First-principles data

* Na5NCl2 [R-3m]: GGA-PBEsol unit-cell volume (hexagonal axes) 503.6 Å³, number of formula units Z 3
* HfNb3N4 [C2/c]: GGA-PBE unit-cell volume (Z = 4) 350.1 Å³
* LaNd3Ge2S2 [I4/mmm]: r2SCAN+rVV10 unit-cell volume 420.6 Å³, number of formula units Z 2
* wurtzite indium(III) nitride: GGA-PBEsol unit-cell volume 61.65 Å³, number of formula units Z 2
* hexagonal VGaC₂ [P6₃mc, hexagonal]: GGA-PBEsol unit-cell volume (8 atoms) 97.34 Å³
* GeSi$_{7}$ [R3]: GFN1-xTB (tight binding) unit-cell volume (hexagonal axes) 491.5 Å³, number of formula units Z 3, volume per atom 20.48 Å³
* magnesium tungsten phosphide (Mg$_{3}$WP$_{4}$) [P-3]: r2SCAN+rVV10 unit-cell volume 1232 Å³, number of formula units Z 8, volume per atom 19.25 Å³
* ordered Cu$_{2}$ZnSi$_{0.5}$Ge$_{0.5}$S$_{4}$ [Amm2]: GGA-PBEsol unit-cell volume 575.5 Å³, number of atoms in the cell 32
* Mo-Co-Rh-Ga compound MoCo$_{5}$RhGa [Pmmm]: GGA-PBEsol unit-cell volume 91.45 Å³, number of formula units Z 1
* niobium aluminum arsenide (Nb$_{6}$AlAs) [Pm-3]: PET-OMAD-S (machine-learned potential) unit-cell volume 134.3 Å³, number of atoms in the cell 8
* rock-salt mercury polonide: r2SCAN+rVV10 unit-cell volume (8 atoms) 238.5 Å³, volume per atom 29.81 Å³
* Mn$_{6}$Se$_{4}$TeS [Cm]: GGA-PBEsol unit-cell volume (24 atoms) 590.3 Å³, volume per atom 24.59 Å³
* Ca8Cu3Ag [P422]: GGA-PBEsol unit-cell volume (Z = 1) 335.4 Å³
* Ga2AlB2Sb5 [Cm]: r²SCAN unit-cell volume 485.5 Å³, number of formula units Z 2
* CsTaOBrCl$_{3}$ [P1]: GGA-PBEsol unit-cell volume 199.7 Å³, number of atoms in the cell 7, volume per atom 28.52 Å³
* scandium indium gallium nitride (ScIn$_{3}$Ga$_{2}$N$_{6}$) [Cm]: PET-OMAD-S+D3(BJ) (machine-learned potential) unit-cell volume 326.1 Å³, number of formula units Z 2
* ordered Mg$_{2}$Si$_{0.5}$Ge$_{0.5}$O$_{4}$ [F-43m]: rigid-ion Morse (force field) unit-cell volume 562.2 Å³, number of atoms in the cell 56
* rock-salt niobium monocarbide [Fm-3m]: CHGNet 0.3.0 (machine-learned potential) unit-cell volume (Z = 4) 91.49 Å³, volume per atom 11.44 Å³
* HfGa2 [Cmcm]: LDA unit-cell volume (12 atoms) 204.1 Å³
* Sc-Co-Sn compound Sc$_{2}$Co$_{2}$Sn [C2/c]: r²SCAN unit-cell volume (20 atoms) 346.0 Å³, volume per atom 17.30 Å³
* CaLaAsTe [R3m]: r2SCAN+rVV10 unit-cell volume (hexagonal axes, Z = 3) 369.5 Å³
* antimony(III) oxide [Cmcm]: optB88-vdW (remark: doubtful: it relaxed to a cell whose proportions differ from the given one's by over 8%) unit-cell volume (Z = 8) 707.0 Å³
* scandium zinc indium oxide (ScZnInO$_{4}$) [R3m]: GGA-PBEsol unit-cell volume (hexagonal axes) 263.3 Å³, number of formula units Z 3
* Sc-Ni-Ga compound Sc$_{3}$Ni$_{2}$Ga$_{3}$ [P-62m]: r²SCAN unit-cell volume 132.6 Å³, number of formula units Z 1
* La-Pt-Pd-Au compound LaPtPdAu [Pmmm]: GGA-PBEsol unit-cell volume (Z = 1) 75.22 Å³
* calcium lead titanium oxide (CaPbTi$_{2}$O$_{6}$) [Pmm2]: MACE-MPA-0 (machine-learned potential) unit-cell volume (10 atoms) 138.0 Å³
* strontium tin carbide (Sr$_{2}$SnC$_{3}$) [P-1]: r2SCAN+rVV10 unit-cell volume 1727 Å³, number of formula units Z 12
* MgZn$_{6}$Se$_{6}$Te [R3m]: r²SCAN unit-cell volume (hexagonal axes) 1010 Å³, number of atoms in the cell 42
* Mg2Zn3CdSe4Te2 [P1]: GGA-PBEsol unit-cell volume 317.1 Å³, number of formula units Z 1
* Ga-Zn compound GaZn [P-6m2]: GGA-PBEsol unit-cell volume 32.42 Å³, number of atoms in the cell 2
* AlGa$_{2}$BN$_{4}$ [Amm2]: GGA-PBEsol unit-cell volume 154.9 Å³, number of formula units Z 2
* Ti6C [Cmmm]: GGA-PBEsol unit-cell volume 211.5 Å³, number of atoms in the cell 14, volume per atom 15.11 Å³